{"formula": "hexagonal Cr₃₀U₂P₁₉", "sg": "P-6", "xc": "r²SCAN", "U 6d orbital occupancy per atom": 3.0, "U 5f orbital occupancy per atom": 3.0, "band center ε_5f − EF of occupied U states [eV]": -0.76, "Cr 3d orbital occupancy per atom": 5.2, "band center ε_3d − EF of occupied Cr states [eV]": -2.26, "P 3p orbital occupancy per atom": 3.7}
{"formula": "quaternary Heusler CrFeCoGa", "sg": "F-43m", "xc": "r²SCAN", "Cr 3d orbital occupancy per atom": 5.1, "band center ε_3d − EF of occupied Cr states [eV]": -2.13, "Fe 3d orbital occupancy per atom": 6.8, "band center ε_3d − EF of occupied Fe states [eV]": -2.48, "Co 3d orbital occupancy per atom": 7.8, "band center ε_3d − EF of occupied Co states [eV]": -2.20}
{"formula": "monoclinic ZrOSCl₆", "sg": "P2₁/c", "xc": "r²SCAN+rVV10", "Zr 4d orbital occupancy per atom": 2.0, "DOS-weighted average of E − E_VBM over occupied Zr 4d states [eV]": -2.12, "O 2p orbital occupancy per atom": 4.7, "DOS-weighted average of E − E_VBM over occupied O 2p states [eV]": -4.21, "S 3p orbital occupancy per atom": 2.3, "DOS-weighted average of E − E_VBM over occupied S 3p states [eV]": -5.50}
{"formula": "orthorhombic Al₄IrRhY₂", "sg": "Amm2", "xc": "r²SCAN", "Y 4d orbital occupancy per atom": 2.0, "band center ε_4d − EF of occupied Y states [eV]": -2.47, "Rh 4d orbital occupancy per atom": 8.5, "band center ε_4d − EF of occupied Rh states [eV]": -2.84, "Ir 5d orbital occupancy per atom": 8.2, "band center ε_5d − EF of occupied Ir states [eV]": -3.02}
{"formula": "trigonal Cu₂SrGeS₄", "sg": "P3₂21", "xc": "r²SCAN", "Cu 3d orbital occupancy per atom": 9.8, "DOS-weighted average of E − E_VBM over occupied Cu 3d states [eV]": -1.89, "Ge 4s orbital occupancy per atom": 1.2, "DOS-weighted average of E − E_VBM over occupied Ge 4s states [eV]": -10.91, "Ge 4p orbital occupancy per atom": 2.2, "S 3p orbital occupancy per atom": 4.9}
{"formula": "triclinic Zr₄YO₉", "sg": "P1", "xc": "r²SCAN", "Y 4d orbital occupancy per atom": 1.2, "DOS-weighted average of E − E_VBM over occupied Y 4d states [eV]": -6.82, "Zr 4d orbital occupancy per atom": 1.8, "DOS-weighted average of E − E_VBM over occupied Zr 4d states [eV]": -6.84, "O 2p orbital occupancy per atom": 4.9, "DOS-weighted average of E − E_VBM over occupied O 2p states [eV]": -6.25}
{"formula": "monoclinic Ga₃RuTi₆", "sg": "P2₁/m", "xc": "r²SCAN", "Ga 4p orbital occupancy per atom": 2.5, "band center ε_4p − EF of occupied Ga states [eV]": -2.80}
{"formula": "tetragonal Ga₁₀PdY₂", "sg": "I4/mmm", "xc": "r²SCAN", "Ga 4p orbital occupancy per atom": 2.1, "band center ε_4p − EF of occupied Ga states [eV]": -4.07}
{"formula": "orthorhombic PuU₂N₃", "sg": "Immm", "xc": "r²SCAN", "U 6d orbital occupancy per atom": 2.0, "band center ε_6d − EF of occupied U states [eV]": -2.98, "U 5f orbital occupancy per atom": 2.7, "band center ε_5f − EF of occupied U states [eV]": -0.95, "Pu 6d orbital occupancy per atom": 1.7, "band center ε_6d − EF of occupied Pu states [eV]": -2.70}
{"formula": "monoclinic ScBi₂Rb₃Se₆", "sg": "C2/m", "xc": "r²SCAN+rVV10", "Rb 4p orbital occupancy per atom": 6.0, "DOS-weighted average of E − E_VBM over occupied Rb 4p states [eV]": -10.80, "Bi 6s orbital occupancy per atom": 2.0, "DOS-weighted average of E − E_VBM over occupied Bi 6s states [eV]": -9.86, "Bi 6p orbital occupancy per atom": 2.2, "Sc 3d orbital occupancy per atom": 1.5}
{"formula": "orthorhombic TiFeTe₂", "sg": "Pmna", "xc": "r²SCAN+rVV10", "Te 5p orbital occupancy per atom": 4.5, "band center ε_5p − EF of occupied Te states [eV]": -3.23}
{"formula": "monoclinic PtY₃Ge₃", "sg": "C2/m", "xc": "r²SCAN", "Y 4d orbital occupancy per atom": 2.1, "band center ε_4d − EF of occupied Y states [eV]": -2.31, "Pt 5d orbital occupancy per atom": 8.9, "band center ε_5d − EF of occupied Pt states [eV]": -3.82, "Ge 4s orbital occupancy per atom": 1.4, "band center ε_4s − EF of occupied Ge states [eV]": -8.92}
{"formula": "orthorhombic MgCaSi₂", "sg": "Pnma", "xc": "r²SCAN", "Si 3p orbital occupancy per atom": 3.6, "band center ε_3p − EF of occupied Si states [eV]": -3.52}
{"formula": "monoclinic Ga₂Bi₅O₁₂", "sg": "C2/m", "xc": "r²SCAN", "Bi 6s orbital occupancy per atom": 1.6, "band center ε_6s − EF of occupied Bi states [eV]": -8.56, "Bi 6p orbital occupancy per atom": 1.2, "band center ε_6p − EF of occupied Bi states [eV]": -4.11, "Ga 4s orbital occupancy per atom": 0.5, "band center ε_4s − EF of occupied Ga states [eV]": -5.95}
{"formula": "orthorhombic IrZr₃N", "sg": "Cmcm", "xc": "r²SCAN", "Zr 4d orbital occupancy per atom": 2.8, "band center ε_4d − EF of occupied Zr states [eV]": -2.51, "Ir 5d orbital occupancy per atom": 7.9, "band center ε_5d − EF of occupied Ir states [eV]": -3.22, "N 2p orbital occupancy per atom": 4.1, "band center ε_2p − EF of occupied N states [eV]": -4.76}
{"formula": "C9H12BIO5", "sg": "P-1", "xc": "r²SCAN+rVV10", "C 2p orbital occupancy per atom": 2.7, "DOS-weighted average of E − E_VBM over occupied C 2p states [eV]": -5.41, "H 1s orbital occupancy per atom": 0.6, "DOS-weighted average of E − E_VBM over occupied H 1s states [eV]": -5.76, "B 2p orbital occupancy per atom": 1.3, "DOS-weighted average of E − E_VBM over occupied B 2p states [eV]": -5.63}
{"formula": "tetragonal Sn₃PtRh₄Sr₂", "sg": "P-4m2", "xc": "r²SCAN", "Sn 5p orbital occupancy per atom": 2.8, "band center ε_5p − EF of occupied Sn states [eV]": -3.07}
{"formula": "monoclinic ThSrRb₂O₄", "sg": "P2/m", "xc": "r²SCAN", "O 2p orbital occupancy per atom": 5.0, "DOS-weighted average of E − E_VBM over occupied O 2p states [eV]": -1.30}
{"formula": "orthorhombic Ga₄Mg", "sg": "Imma", "xc": "r²SCAN", "Ga 4s orbital occupancy per atom": 1.2, "band center ε_4s − EF of occupied Ga states [eV]": -5.70, "Ga 4p orbital occupancy per atom": 2.1, "band center ε_4p − EF of occupied Ga states [eV]": -3.87}
{"formula": "triclinic Ti₃MgLa₂Ca₂O₁₂", "sg": "P1", "xc": "r²SCAN", "La 5d orbital occupancy per atom": 1.2, "DOS-weighted average of E − E_VBM over occupied La 5d states [eV]": -2.56, "La 4f orbital occupancy per atom": 0.2, "DOS-weighted average of E − E_VBM over occupied La 4f states [eV]": -1.50, "Ti 3d orbital occupancy per atom": 2.0, "DOS-weighted average of E − E_VBM over occupied Ti 3d states [eV]": -3.04}
{"formula": "tetragonal BiGa₃Pd₄Sr₂", "sg": "P-4m2", "xc": "r²SCAN", "Bi 6s orbital occupancy per atom": 1.7, "band center ε_6s − EF of occupied Bi states [eV]": -11.32, "Bi 6p orbital occupancy per atom": 3.5, "band center ε_6p − EF of occupied Bi states [eV]": -3.26}
{"formula": "monoclinic MnLaO₄", "sg": "P2₁/c", "xc": "r²SCAN+U", "La 5d orbital occupancy per atom": 1.1, "DOS-weighted average of E − E_VBM over occupied La 5d states [eV]": -3.73, "La 4f orbital occupancy per atom": 0.2, "DOS-weighted average of E − E_VBM over occupied La 4f states [eV]": -2.74, "Mn 3d orbital occupancy per atom": 4.8, "DOS-weighted average of E − E_VBM over occupied Mn 3d states [eV]": -4.50}
{"formula": "CoCuAs", "sg": "P4/nmm", "xc": "r²SCAN", "As 4p orbital occupancy per atom": 3.9, "band center ε_4p − EF of occupied As states [eV]": -4.82}
{"formula": "trigonal MnMgAsO₆", "sg": "P-31c", "xc": "r²SCAN+U", "O 2p orbital occupancy per atom": 4.9, "band center ε_2p − EF of occupied O states [eV]": -2.92}